Formula, Space group, System, Theory, Remark, Result
Zn3BeS4, P-43m, -, r²SCAN, signs depend on the cell's orientation, purely electronic Pockels coefficient r41 -0.99 pm/V
C16H17N3O4, P-1, "V(H), 2i, frac. coords. 0.19 0.44 0.7, atomic μ fixed by the host's decomposition phases", r2SCAN+rVV10 with HSE06 band edges, -, defect formation energy of the 0 charge state for E_F at the valence band edge 1.88 eV; defect formation energy of the -1 charge state for E_F at the valence band edge 3.55 eV
AsF3, Pna21, -, r2SCAN+rVV10, -, hole mass along the b-axis 1.7 m0; c-axis hole effective mass 1.8 m0; hole eff. mass (a direction) 2.9 m0
ZrPtSn, F-43m, "(100) surface, ending in Pt over ZrSn", r²SCAN, -, work function φ 4.23 eV